DFT results

cubic YHg [Pm-3m, cubic] by DFT (LDA) -> unit cell volume (Z = 1) 47.27 Å³, volume per atom 23.64 Å³
trigonal IrTeI [P3m1, trigonal] by r²SCAN+D4 -> unit-cell volume (3 atoms) 84.63 Å³
tetragonal Ag2InGaTe4 [I-42m, tetragonal] by DFT (r2SCAN) -> cell volume V (16 atoms) 517.3 Å³, volume per atom 32.33 Å³
cubic KCePd6Se8 [Pm-3, cubic] by DFT (r2SCAN) -> conventional cell volume (16 atoms) 349.3 Å³, volume per atom 21.83 Å³
2H-BaNiO3 [P63/mmc, hexagonal] by r²SCAN+U+rVV10 -> unit cell volume 130.0 Å³, number of atoms in the cell 10, volume per atom 13.00 Å³
orthorhombic Ti4Si3Pt [Cmmm, orthorhombic] by r²SCAN+SOC -> unit-cell volume 231.5 Å³, number of atoms in the cell 16
Pr2Ti3O9 [P-3c1] by DFT (r2SCAN) -> volume of the unit cell (28 atoms) 345.2 Å³
orthorhombic AgAu4SbSn2 [Pmm2, orthorhombic] by PET-MAD-S 1.6 (machine-learned potential) (remark: doubtful: it relaxed to a cell whose proportions differ from the given one's by over 8%) -> cell volume V 176.4 Å³, number of atoms in the cell 8
rhombohedral CdBeSSe [R3m, rhombohedral] by PW91 -> volume of the unit cell (hexagonal axes) 257.2 Å³, number of atoms in the cell 12
orthorhombic La2Y2BiSb [Imma, orthorhombic] by DFT (r2SCAN) -> unit cell volume 770.3 Å³, number of atoms in the cell 24
rock-salt BaO [Fm-3m, cubic] by PET-OMAD-S+D3(BJ) (machine-learned potential) -> unit-cell volume 162.6 Å³, number of atoms in the cell 8
hexagonal NaAuTe [P63/mmc, hexagonal] by DFT (LDA) -> unit-cell volume (Z = 2) 148.3 Å³
hexagonal RhCo [P63/mmc, hexagonal] by MACE-MPA-0 (machine-learned potential) -> volume of the unit cell (4 atoms) 51.69 Å³, volume per atom 12.92 Å³
CrCu5 [Cmmm] by DFT (PBEsol) (remark: not the ground state) -> cell volume (12 atoms) 141.6 Å³
KSnBr3 [R-3] by r²SCAN+rVV10 -> unit cell volume (hexagonal axes) 1137 Å³, number of atoms in the cell 30, volume per atom 37.90 Å³
tetragonal Fe5PtPdNi3 [P4mm, tetragonal] by PET-OMat-S (machine-learned potential) -> unit cell volume (10 atoms) 122.1 Å³
hexagonal Mn2Co3Si [P63/mmc, hexagonal] by DFT (PBEsol) -> volume of the unit cell 132.5 Å³, number of atoms in the cell 12
cubic ScZrGa4 [F-43m, cubic] by DFT (LDA) -> conventional cell volume 393.5 Å³, number of atoms in the cell 24, volume per atom 16.40 Å³
Li3Al2 [R-3m] by MS2 -> unit cell volume (hexagonal axes) 238.7 Å³, number of formula units Z 3
C3H5F6FeN4O3P [P-1] by r²SCAN+rVV10 -> cell volume (46 atoms) 529.0 Å³
tetragonal CuHg2GaS4 [I-42m, tetragonal] by optPBE-vdW -> cell volume (Z = 2) 370.9 Å³
InGaAl4N6 [P3m1] by PET-MAD-S 1.6 (machine-learned potential) -> unit-cell volume (Z = 1) 136.7 Å³, volume per atom 11.40 Å³
orthorhombic BaAgZnIn2 [Imm2, orthorhombic] by DFT (r2SCAN) -> unit cell volume 263.0 Å³, number of atoms in the cell 10, volume per atom 26.30 Å³
tetragonal LiThSnSb [P4/nmm, tetragonal] by r²SCAN+rVV10 -> volume of the unit cell 204.2 Å³, number of formula units Z 2, volume per atom 25.52 Å³
Ni2Te [P4/nmm] by r²SCAN+rVV10 -> unit cell volume 87.24 Å³, number of atoms in the cell 6
tetragonal MgLi5P [P4/mmm, tetragonal] by DFT (PBEsol) -> volume of the conventional unit cell (Z = 1) 127.6 Å³
cubic LiAg2Si [Fm-3m, cubic] by DFT (PBEsol) -> unit cell volume (Z = 4) 235.5 Å³
tetragonal KAuTe2 [P4/mbm, tetragonal] by PET-OMAD-S (machine-learned potential) -> cell volume V (Z = 2) 256.0 Å³, volume per atom 32.00 Å³
monoclinic Sb2AsPF [C2/m, monoclinic] by revPBE+D3(BJ) -> volume of the conventional unit cell (20 atoms) 417.3 Å³, volume per atom 20.86 Å³
monoclinic SrZnVF7 [C2, monoclinic] by PBE+U -> cell volume (Z = 4) 542.8 Å³
monoclinic Mg2Si2P3Bi [C2, monoclinic] by PET-OMat-S (machine-learned potential) -> cell volume (16 atoms) 379.0 Å³
cubic BaTiO3 [Pm-3m] by DFT (PBEsol) -> conventional cell volume 62.56 Å³, number of formula units Z 1